DFT results

We ran r²SCAN on Rb4Li4SeSTe2 (space group I4mm) and found that its unit cell volume is 692.4 Å³, its number of formula units Z is 2 and its volume per atom is 28.85 Å³.

When YbAgIn2 (space group Cmcm) is calculated with GGA-PBEsol, the cell volume V (16 atoms) is 365.5 Å³.

We ran BEEF-vdW on In3AsS2Se4 (space group Cm) and found that its cell volume V (Z = 2) is 544.6 Å³.

We ran LAK on Hg2AgInSe4 (space group I-42m) and found that its unit cell volume (16 atoms) is 489.7 Å³.

When Sr4Pd4Au4As4Bi3Sb (space group I4mm) is calculated with HSE, the unit cell volume (Z = 2) is 947.6 Å³.

We ran r²SCAN on MgZnO2 (space group I4_1/amd) and found that its volume of the conventional unit cell is 152.2 Å³, its number of atoms in the cell is 16 and its volume per atom is 9.510 Å³.

When HfO2 (space group Pca2_1) is calculated with DFT-LDA, the volume of the conventional unit cell (12 atoms) is 128.9 Å³.

We ran GGA-PBE on SnCl2 (space group Pnma) and found that its unit cell volume (12 atoms) is 370.8 Å³ and its volume per atom is 30.90 Å³.

We ran SevenNet-l3i5 (machine-learned potential) on Pb2CdSnTe4 (space group R3m) and found that its unit-cell volume (hexagonal axes, Z = 3) is 793.7 Å³ and its volume per atom is 33.07 Å³.

When AlInGa2SbAs3 (space group Pm) is calculated with PET-MAD-S 1.6 (machine-learned potential), the volume of the conventional unit cell is 205.5 Å³ and the number of formula units Z is 1.

We ran GGA-PBEsol on MgSnCl6 (space group P312) and found that its unit cell volume is 182.8 Å³, its number of formula units Z is 1 and its volume per atom is 22.84 Å³.

We ran MACE-MPA-0+D3(BJ) (machine-learned potential) on WMoSe2Te2 (space group P-6m2) and found that its unit cell volume is 134.0 Å³ and its number of formula units Z is 1.

When zinc-blende ZnS is calculated with PBE+U, the unit cell volume is 157.6 Å³, the number of formula units Z is 4 and the volume per atom is 19.70 Å³.

When MgTaOs2 (space group P4/mmm) is calculated with r2SCAN+SOC, the unit cell volume (Z = 1) is 61.84 Å³.

When BaAu2HfSe3S (space group P1) is calculated with GGA-PBEsol, the unit cell volume (Z = 1) is 214.0 Å³.

We ran r²SCAN on LaAlSi2 (space group P3m1) and found that its volume of the conventional unit cell (Z = 2) is 175.8 Å³.

We ran r2SCAN+rVV10 on Ba3Tb2P4S16 (space group Pbcn) and found that its volume of the conventional unit cell is 2473 Å³ and its number of formula units Z is 4.

We ran r2SCAN+rVV10 on RuSbAs (space group Pmn2_1) and found that its conventional cell volume (Z = 2) is 113.7 Å³ and its volume per atom is 18.95 Å³.

We ran GGA-PBEsol on CaMgAu (space group I4/mmm) and found that its unit cell volume (12 atoms) is 280.7 Å³.

We ran r²SCAN on Li2LaScCd2BiSbAs2 (space group P3m1) and found that its cell volume (10 atoms) is 251.8 Å³.

When Na2PtAs2 (space group Cmcm) is calculated with PET-OMat-S (machine-learned potential), the unit cell volume is 458.3 Å³ and the number of atoms in the cell is 20.

When AlCo2Ni (space group P2_1/m) is calculated with GGA-PBEsol, the unit cell volume (8 atoms) is 88.62 Å³.

When MoP2 (space group C2/m) is calculated with GGA-PBEsol, the unit cell volume is 171.8 Å³ and the number of formula units Z is 4.

We ran r²SCAN on Rb2PbI4 (space group C2/m) and found that its volume of the unit cell (Z = 2) is 645.7 Å³.

We ran r²SCAN on GeSi2O6 (space group C2) and found that its cell volume V is 232.2 Å³ and its number of atoms in the cell is 18.

When PbZnSn2Cl8 (space group P-1) is calculated with r2SCAN+rVV10, the volume of the unit cell is 307.3 Å³ and the number of atoms in the cell is 12.

When TaNbBi2 (space group Imm2) is calculated with r²SCAN, the unit cell volume (8 atoms) is 184.3 Å³.

When Hf2As2S (space group P-3m1) is calculated with GGA-PBE, the unit cell volume is 121.0 Å³ and the number of atoms in the cell is 5.

When TiO2 (space group P6222) is calculated with GGA-PBEsol, the cell volume V is 177.4 Å³, the number of atoms in the cell is 9 and the volume per atom is 19.71 Å³.

When LiScSTe (space group P3m1) is calculated with PET-MAD-S 1.6 (machine-learned potential), the cell volume is 95.62 Å³, the number of atoms in the cell is 4 and the volume per atom is 23.90 Å³.

We ran r2SCAN+rVV10 on BeCdSn2P4 (space group I-4) and found that its unit cell volume (Z = 2) is 357.0 Å³ and its volume per atom is 22.31 Å³.

We ran r2SCAN+rVV10 on TlCuOF (space group I2_12_12_1) and found that its cell volume V (16 atoms) is 246.9 Å³.